AuFe4Cu3O8 (R-3m) was studied in r2SCAN+U, where its magnetic moment equals 0.00 μB per formula unit.